crystal  symmetry  functional  remark  energy of mixing ΔE_mix (reference states: Li2ZnBr4 and Li2ZnCl4, both in space group P-42m) [meV atom⁻¹]
BrCl3Li2Zn  No. 8  DFT-HSE06  doubtful: it includes the strain energy of another functional's geometry  1.4